| formula | method | cell volume [Å³] | number of atoms in the cell | volume per atom [Å³] |
|---|---|---|---|---|
| tetragonal zirconium oxide | PET-OMAD-S+D3(BJ) (machine-learned potential) | 65.16 | 6 | 10.86 |